{"formula": "orthorhombic inverse perovskite Ca3SiO", "sg": "No. 62", "case": "CB electrons", "xc": "r2SCAN+SOC", "remark": "The undoped crystal's own electrons and holes change the coefficient by 10 μV/K or more up to 10¹⁸ per cm³ at 600 K and up to 10¹⁹ at 900 K, and the second set's often at heavier doping and lower temperature too. Those values, of which some even have their sign reversed, hang on the gap, and on giving electrons and holes the same relaxation time. r2SCAN usually makes a gap too narrow. HSE06 gives these bands a gap of 0.62 eV", "S (300 K, doping 1e+18 cm⁻³) [uV/K]": -349, "S (300 K, doping 1e+19 cm⁻³) [uV/K]": -168, "S (300 K, doping 1e+20 cm⁻³) [uV/K]": -58}
{"formula": "BaPtS2", "sg": "No. 63", "case": "CB electrons", "xc": "HSE06+SOC", "S (300 K, doping 1e+18 cm⁻³) [uV/K]": -431, "S (300 K, doping 1e+19 cm⁻³) [uV/K]": -240, "S (300 K, doping 1e+20 cm⁻³) [uV/K]": -112, "S (300 K, doping 1e+21 cm⁻³) [uV/K]": -70}
{"formula": "LuCuO2", "sg": "No. 194", "case": "mobile holes (h⁺)", "xc": "r2SCAN+SOC", "S (300 K, doping 1e+18 cm⁻³) [uV/K]": 817, "S (300 K, doping 1e+19 cm⁻³) [uV/K]": 619, "S (300 K, doping 1e+20 cm⁻³) [uV/K]": 420, "S (300 K, doping 1e+21 cm⁻³) [uV/K]": 222}
{"formula": "Ta2Ru3Sn2", "sg": "No. 160", "case": "mobile holes (h⁺)", "xc": "HSE06+SOC", "S (300 K, doping 1e+18 cm⁻³) [uV/K]": 467, "S (300 K, doping 1e+19 cm⁻³) [uV/K]": 280, "S (300 K, doping 1e+20 cm⁻³) [uV/K]": 157, "S (300 K, doping 1e+21 cm⁻³) [uV/K]": 47}
{"formula": "Sr4Al6CrO16", "sg": "No. 119", "case": "mobile holes (h⁺)", "xc": "r2SCAN+SOC", "S (300 K, doping 1e+18 cm⁻³) [uV/K]": 570, "S (300 K, doping 1e+19 cm⁻³) [uV/K]": 373, "S (300 K, doping 1e+20 cm⁻³) [uV/K]": 187, "S (300 K, doping 1e+21 cm⁻³) [uV/K]": 58}
{"formula": "BiAuSeS", "sg": "No. 160", "case": "mobile holes (h⁺)", "xc": "HSE06+SOC", "S (300 K, doping 1e+18 cm⁻³) [uV/K]": 640, "S (300 K, doping 1e+19 cm⁻³) [uV/K]": 443, "S (300 K, doping 1e+20 cm⁻³) [uV/K]": 253, "S (300 K, doping 1e+21 cm⁻³) [uV/K]": 99}
{"formula": "PtSnTe", "sg": "No. 29", "case": "mobile holes (h⁺)", "xc": "r2SCAN+SOC", "remark": "The undoped crystal's own electrons and holes change the coefficient by 10 μV/K or more up to 10¹⁹ per cm³ at 300 K, up to 10²⁰ at 600 K and up to 10²⁰ at 900 K, and the second set's often at heavier doping and lower temperature too. Those values hang on the gap, and on giving electrons and holes the same relaxation time. r2SCAN usually makes a gap too narrow. HSE06 gives these bands a gap of 0.17 eV", "S (300 K, doping 1e+18 cm⁻³) [uV/K]": 126, "S (300 K, doping 1e+19 cm⁻³) [uV/K]": 220, "S (300 K, doping 1e+20 cm⁻³) [uV/K]": 149, "S (300 K, doping 1e+21 cm⁻³) [uV/K]": 60}
{"formula": "InAsF6", "sg": "No. 148", "case": "CB electrons", "xc": "HSE06+SOC", "S (300 K, doping 1e+18 cm⁻³) [uV/K]": -556, "S (300 K, doping 1e+19 cm⁻³) [uV/K]": -360, "S (300 K, doping 1e+20 cm⁻³) [uV/K]": -174, "S (300 K, doping 1e+21 cm⁻³) [uV/K]": -51}
{"formula": "Sr3CaF8", "sg": "No. 139", "case": "mobile holes (h⁺)", "xc": "r2SCAN+SOC", "S (300 K, doping 1e+18 cm⁻³) [uV/K]": 804, "S (300 K, doping 1e+19 cm⁻³) [uV/K]": 606, "S (300 K, doping 1e+20 cm⁻³) [uV/K]": 409, "S (300 K, doping 1e+21 cm⁻³) [uV/K]": 226}
{"formula": "BaWO4", "sg": "Cmcm", "case": "holes", "xc": "HSE06+SOC", "S (300 K, doping 1e+18 cm⁻³) [uV/K]": 738, "S (300 K, doping 1e+19 cm⁻³) [uV/K]": 540, "S (300 K, doping 1e+20 cm⁻³) [uV/K]": 348, "S (300 K, doping 1e+21 cm⁻³) [uV/K]": 184}
{"formula": "YAsOSe2", "sg": "No. 129", "case": "mobile holes (h⁺)", "xc": "r2SCAN+SOC", "remark": "The undoped crystal's own electrons and holes change the coefficient by 10 μV/K or more up to 10¹⁸ per cm³ at 300 K, up to 10¹⁹ at 600 K and up to 10²⁰ at 900 K, and the second set's often at heavier doping and lower temperature too. Those values, of which some even have their sign reversed, hang on the gap, and on giving electrons and holes the same relaxation time. r2SCAN usually makes a gap too narrow", "S (300 K, doping 1e+19 cm⁻³) [uV/K]": 166, "S (300 K, doping 1e+20 cm⁻³) [uV/K]": 31, "S (300 K, doping 1e+21 cm⁻³) [uV/K]": 72}
{"formula": "Ca2Sb2O7", "sg": "Fd-3m", "case": "electrons", "xc": "HSE06+SOC", "S (300 K, doping 1e+18 cm⁻³) [uV/K]": -339, "S (300 K, doping 1e+19 cm⁻³) [uV/K]": -156, "S (300 K, doping 1e+20 cm⁻³) [uV/K]": -43}
{"formula": "2H-AgGaO2", "case": "CB electrons", "xc": "HSE06+SOC", "S (300 K, doping 1e+18 cm⁻³) [uV/K]": -370, "S (300 K, doping 1e+19 cm⁻³) [uV/K]": -183, "S (300 K, doping 1e+20 cm⁻³) [uV/K]": -55}
{"formula": "Cs2LiVS4", "sg": "No. 70", "case": "CB electrons", "xc": "r2SCAN+SOC", "S (300 K, doping 1e+18 cm⁻³) [uV/K]": -564, "S (300 K, doping 1e+19 cm⁻³) [uV/K]": -367, "S (300 K, doping 1e+20 cm⁻³) [uV/K]": -180, "S (300 K, doping 1e+21 cm⁻³) [uV/K]": -64}
{"formula": "TbTaO4", "sg": "P2/c", "case": "electrons", "xc": "r2SCAN+SOC", "S (300 K, doping 1e+18 cm⁻³) [uV/K]": -629, "S (300 K, doping 1e+19 cm⁻³) [uV/K]": -432, "S (300 K, doping 1e+20 cm⁻³) [uV/K]": -238, "S (300 K, doping 1e+21 cm⁻³) [uV/K]": -79}
{"formula": "SrPdF4", "sg": "No. 140", "case": "mobile holes (h⁺)", "xc": "r2SCAN+SOC", "remark": "The undoped crystal's own electrons and holes change the coefficient by 10 μV/K or more up to 10¹⁸ per cm³ at 900 K, and the second set's often at heavier doping and lower temperature too. Those values hang on the gap, and on giving electrons and holes the same relaxation time. r2SCAN usually makes a gap too narrow. HSE06 gives these bands a gap of 3.58 eV; The holes are so heavy that they may hop rather than move in bands, which the calculation assumes", "S (300 K, doping 1e+18 cm⁻³) [uV/K]": 806, "S (300 K, doping 1e+19 cm⁻³) [uV/K]": 607, "S (300 K, doping 1e+20 cm⁻³) [uV/K]": 409, "S (300 K, doping 1e+21 cm⁻³) [uV/K]": 212}
{"formula": "AgInTeSe", "sg": "No. 24", "case": "mobile holes (h⁺)", "xc": "r2SCAN+SOC", "remark": "The undoped crystal's own electrons and holes change the coefficient by 10 μV/K or more up to 10¹⁸ per cm³ at 600 K and up to 10¹⁹ at 900 K, and the second set's often at heavier doping and lower temperature too. Those values, of which some even have their sign reversed, hang on the gap, and on giving electrons and holes the same relaxation time. r2SCAN usually makes a gap too narrow. HSE06 gives these bands a gap of 0.81 eV", "S (300 K, doping 1e+18 cm⁻³) [uV/K]": 466, "S (300 K, doping 1e+19 cm⁻³) [uV/K]": 280, "S (300 K, doping 1e+20 cm⁻³) [uV/K]": 125, "S (300 K, doping 1e+21 cm⁻³) [uV/K]": 42}
{"formula": "InTaO4", "sg": "No. 65", "case": "CB electrons", "xc": "r2SCAN+SOC", "S (300 K, doping 1e+18 cm⁻³) [uV/K]": -468, "S (300 K, doping 1e+19 cm⁻³) [uV/K]": -274, "S (300 K, doping 1e+20 cm⁻³) [uV/K]": -110, "S (300 K, doping 1e+21 cm⁻³) [uV/K]": -43}
{"formula": "PdSb2S4", "sg": "P21/c", "case": "electrons", "xc": "r2SCAN+SOC", "remark": "The undoped crystal's own electrons and holes change the coefficient by 10 μV/K or more up to 10¹⁹ per cm³ at 900 K, and the second set's often at heavier doping and lower temperature too. Those values hang on the gap, and on giving electrons and holes the same relaxation time. r2SCAN usually makes a gap too narrow. HSE06 gives these bands a gap of 1.40 eV", "S (300 K, doping 1e+18 cm⁻³) [uV/K]": -594, "S (300 K, doping 1e+19 cm⁻³) [uV/K]": -397, "S (300 K, doping 1e+20 cm⁻³) [uV/K]": -212, "S (300 K, doping 1e+21 cm⁻³) [uV/K]": -86}
{"formula": "TlZrF5", "sg": "No. 14", "case": "CB electrons", "xc": "HSE06+SOC", "S (300 K, doping 1e+18 cm⁻³) [uV/K]": -587, "S (300 K, doping 1e+19 cm⁻³) [uV/K]": -390, "S (300 K, doping 1e+20 cm⁻³) [uV/K]": -204, "S (300 K, doping 1e+21 cm⁻³) [uV/K]": -70}
{"formula": "SrSb2O4", "sg": "No. 12", "case": "mobile holes (h⁺)", "xc": "HSE06+SOC", "S (300 K, doping 1e+18 cm⁻³) [uV/K]": 596, "S (300 K, doping 1e+19 cm⁻³) [uV/K]": 398, "S (300 K, doping 1e+20 cm⁻³) [uV/K]": 202, "S (300 K, doping 1e+21 cm⁻³) [uV/K]": 49}
{"formula": "2H-MoS2", "sg": "P63/mmc", "case": "holes", "xc": "HSE06+SOC", "S (300 K, doping 1e+18 cm⁻³) [uV/K]": 442, "S (300 K, doping 1e+19 cm⁻³) [uV/K]": 248, "S (300 K, doping 1e+20 cm⁻³) [uV/K]": 91, "S (300 K, doping 1e+21 cm⁻³) [uV/K]": 21}
{"formula": "Ruddlesden-Popper Ba2PbO4", "case": "CB electrons", "xc": "r2SCAN+SOC", "S (300 K, doping 1e+18 cm⁻³) [uV/K]": -396, "S (300 K, doping 1e+19 cm⁻³) [uV/K]": -206, "S (300 K, doping 1e+20 cm⁻³) [uV/K]": -66}
{"formula": "cubic perovskite RbHgF3", "sg": "Pm-3m", "case": "electrons", "xc": "r2SCAN+SOC", "remark": "The undoped crystal's own electrons and holes change the coefficient by 10 μV/K or more up to 10¹⁸ per cm³ at 900 K, and the second set's often at heavier doping and lower temperature too. Those values hang on the gap, and on giving electrons and holes the same relaxation time. r2SCAN usually makes a gap too narrow. HSE06 gives these bands a gap of 2.21 eV", "S (300 K, doping 1e+18 cm⁻³) [uV/K]": -366, "S (300 K, doping 1e+19 cm⁻³) [uV/K]": -180, "S (300 K, doping 1e+20 cm⁻³) [uV/K]": -52}
{"formula": "BaSrTa2O7", "sg": "No. 71", "case": "mobile holes (h⁺)", "xc": "HSE06+SOC", "S (300 K, doping 1e+18 cm⁻³) [uV/K]": 655, "S (300 K, doping 1e+19 cm⁻³) [uV/K]": 456, "S (300 K, doping 1e+20 cm⁻³) [uV/K]": 258, "S (300 K, doping 1e+21 cm⁻³) [uV/K]": 76}
{"formula": "MgZnO2", "sg": "No. 156", "case": "CB electrons", "xc": "r2SCAN+SOC", "S (300 K, doping 1e+18 cm⁻³) [uV/K]": -333, "S (300 K, doping 1e+19 cm⁻³) [uV/K]": -151, "S (300 K, doping 1e+20 cm⁻³) [uV/K]": -42}
{"formula": "Cs2YbCl4", "sg": "No. 139", "case": "mobile holes (h⁺)", "xc": "HSE06+SOC", "remark": "The holes are so heavy that they may hop rather than move in bands, which the calculation assumes", "S (300 K, doping 1e+18 cm⁻³) [uV/K]": 810, "S (300 K, doping 1e+19 cm⁻³) [uV/K]": 612, "S (300 K, doping 1e+20 cm⁻³) [uV/K]": 414, "S (300 K, doping 1e+21 cm⁻³) [uV/K]": 220}
{"formula": "LaSb5O12", "sg": "R-3m", "case": "electrons", "xc": "HSE06+SOC", "S (300 K, doping 1e+18 cm⁻³) [uV/K]": -663, "S (300 K, doping 1e+19 cm⁻³) [uV/K]": -465, "S (300 K, doping 1e+20 cm⁻³) [uV/K]": -271, "S (300 K, doping 1e+21 cm⁻³) [uV/K]": -96}
{"formula": "InSb2S4F", "sg": "No. 12", "case": "CB electrons", "xc": "r2SCAN+SOC", "S (300 K, doping 1e+18 cm⁻³) [uV/K]": -428, "S (300 K, doping 1e+19 cm⁻³) [uV/K]": -237, "S (300 K, doping 1e+20 cm⁻³) [uV/K]": -83, "S (300 K, doping 1e+21 cm⁻³) [uV/K]": -33}
{"formula": "C3H5LiO2", "sg": "No. 14", "case": "mobile holes (h⁺)", "xc": "r2SCAN+SOC", "remark": "The holes are so heavy that they may hop rather than move in bands, which the calculation assumes", "S (300 K, doping 1e+18 cm⁻³) [uV/K]": 810, "S (300 K, doping 1e+19 cm⁻³) [uV/K]": 612, "S (300 K, doping 1e+20 cm⁻³) [uV/K]": 414, "S (300 K, doping 1e+21 cm⁻³) [uV/K]": 221}
{"formula": "Cd2Zn2TeSe3", "sg": "No. 5", "case": "mobile holes (h⁺)", "xc": "r2SCAN+SOC", "S (300 K, doping 1e+18 cm⁻³) [uV/K]": 466, "S (300 K, doping 1e+19 cm⁻³) [uV/K]": 278, "S (300 K, doping 1e+20 cm⁻³) [uV/K]": 126, "S (300 K, doping 1e+21 cm⁻³) [uV/K]": 42}
{"formula": "Ga2TeSe2", "sg": "No. 9", "case": "CB electrons", "xc": "HSE06+SOC", "S (300 K, doping 1e+18 cm⁻³) [uV/K]": -347, "S (300 K, doping 1e+19 cm⁻³) [uV/K]": -192, "S (300 K, doping 1e+20 cm⁻³) [uV/K]": -77, "S (300 K, doping 1e+21 cm⁻³) [uV/K]": -59}